Simulation summary

Calculations on Cu5Ge (space group R32) with PBEsol yield a unit cell volume (hexagonal axes, 18 atoms) of 213.7 Å³. With rev-vdW-DF2, we obtain for Ge2SbGaTe5 (space group P3m1) a unit-cell volume of 255.5 Å³ and a number of atoms in the cell of 9. Calculations on ordered Sb2Se1.5S1.5 (space group P2/m) with PET-OMat-S+D3(BJ) (machine-learned potential) yield a unit cell volume (10 atoms) of 252.4 Å³. With r2SCAN+rVV10, we obtain for PbZrSn5F16 (space group Cc) a unit cell volume (Z = 4) of 1555 Å³. With PET-OMAD-S (machine-learned potential), we obtain for ScYN2 (space group C2/m) a unit cell volume (Z = 6) of 306.7 Å³. With SCAN+rVV10, we obtain for Mo2GaC (space group P-6m2) a unit cell volume (Z = 1) of 51.55 Å³ and a volume per atom of 12.89 Å³. With MACE-MPA-0 (machine-learned potential), we obtain for Y3ScAl4O12 (space group Pm) a unit cell volume of 205.4 Å³, a number of atoms in the cell of 20 and a volume per atom of 10.27 Å³. Calculations on Pt2Pd (space group Fmmm) with HSE06 yield a unit cell volume (Z = 4) of 179.9 Å³ and a volume per atom of 14.99 Å³. Calculations on Rb2Ra2S2O (space group Cm) with PBEsol yield a unit cell volume of 522.8 Å³ and a number of formula units Z of 2. With r2SCAN+rVV10, we obtain for BiO(IO3) (space group Pca21) a unit cell volume (24 atoms) of 353.0 Å³. Calculations on Li2Ni2SeO6 (space group C2/m) with PBE+U yield a unit cell volume (22 atoms) of 221.5 Å³. With HSE06, we obtain for Cs3AuSe2 (space group R-3c) a unit cell volume (hexagonal axes) of 1632 Å³ and a number of formula units Z of 6. Calculations on Cu3IrZn8 (space group Pm-3m) with r2SCAN+SOC yield a unit-cell volume of 189.0 Å³ and a number of formula units Z of 1. Calculations on Li2InGaSe4 (space group I-4) with PET-OMat-S+D3(BJ) (machine-learned potential) yield a volume of the conventional unit cell of 386.8 Å³ and a number of formula units Z of 2. Calculations on TiSe2 (space group R-3m) with vdW-DF2 yield a volume of the conventional unit cell (hexagonal axes, 9 atoms) of 228.1 Å³. Calculations on MgHg4S3Te2 (space group R3m) with PET-OMat-S (machine-learned potential) yield a volume of the unit cell (hexagonal axes) of 909.5 Å³ and a number of formula units Z of 3.